Calculated properties

r2SCAN run on Ca₂HfTiAs₄ (space group P2/m) finished: electron occupation of the 5d subshell per hafnium atom = 2.8, electron occupation of the 3d subshell per titanium atom = 2.7, occupied Ti 3d band center relative to the Fermi level = -2.43 eV, electron occupation of the 4s subshell per arsenic atom = 1.7, occupied As 4s band center relative to the Fermi level = -10.66 eV, electron occupation of the 4p subshell per arsenic atom = 4.2
r2SCAN run on Sr₅Mg₄In (space group P4/mmm) finished: electron occupation of the 5s subshell per indium atom = 1.7, occupied In 5s band center relative to the Fermi level = -5.05 eV, electron occupation of the 5p subshell per indium atom = 3.0, occupied In 5p band center relative to the Fermi level = -1.10 eV
r²SCAN+rVV10 run on La₃RuBi (space group Pm) finished: electron occupation of the 5d subshell per lanthanum atom = 2.1, occupied La 5d band center relative to the Fermi level = -2.05 eV, electron occupation of the 4f subshell per lanthanum atom = 0.2, occupied La 4f band center relative to the Fermi level = -1.81 eV, electron occupation of the 4d subshell per ruthenium atom = 7.3, occupied Ru 4d band center relative to the Fermi level = -2.50 eV
r2SCAN run on WMoCr (space group P3m1) finished: electron occupation of the 5d subshell per tungsten atom = 4.8, occupied W 5d band center relative to the Fermi level = -3.07 eV, electron occupation of the 4d subshell per molybdenum atom = 5.2, occupied Mo 4d band center relative to the Fermi level = -3.10 eV, electron occupation of the 3d subshell per chromium atom = 5.1, occupied Cr 3d band center relative to the Fermi level = -2.27 eV